Calculations on Cs3KI4 in Cmmm with HSE06 yield a transverse wave speed c_T in a polycrystalline solid of 1.136 km/s and a Debye temperature Θ_D from the average sound velocity of 98.40 K.
With r2SCAN with HSE06 band edges, we obtain for the O-terminated diamond(100)–Pt3Sn interface (remark: this method failed its lab check) an electron barrier height of 1.58 eV and a hole barrier height of 3.71 eV.
With r²SCAN, we obtain for the (111) surface of ZrCo4Al in F-43m an E_ad of F using r²SCAN of -1.646 eV.
Calculations on the 119Sn Mössbauer spectrum of YAg2SnS4 in I-4m2 with r²SCAN yield a Sn isomer shift δ (vs. CaSnO3 or SnO2) of 2.88 mm/s, a nuclear quadrupole splitting of Sn of 0.03 mm/s, a V_zz(Sn) of -0.40 ×10²¹ V/m² and a (V_xx − V_yy)/V_zz at the Sn site of 0.09.
With r2SCAN + SOC, we obtain for Sc2MnCo2 in Immm a Sc orbital magnetic moment (spin quantization axis along c) of -0.002 μ_B, a Co orbital magnetic moment (spin quantization axis along c) of 0.047 μ_B and a m_L(Co) with spins along the a direction of 0.043 μ_B.
With r2SCAN+rVV10, we obtain for Sr3BiN in P63/mmc a conduction-band effective mass parallel to the ab plane of 0.16 m₀ and an electron effective mass along c of 0.083 m₀.
Calculations on Rb3PuBr6 in P21/c with r2SCAN+rVV10 yield a computed minimum direct energy gap of 1.13 eV and a bandgap calculated with spin–orbit coupling (SOC) of 0.90 eV.
Calculations on Cu3TaTeSe2S in Cm with HSE06 yield a computed minimum direct energy gap of 2.75 eV and a bandgap calculated with spin–orbit coupling (SOC) of 2.07 eV.